Computed values

La3Rh2ZnGa2 [#8] by HSE (remark: doubtful: it includes the strain energy of another functional's geometry) => energy relative to the Amm2 order 0.305 meV/atom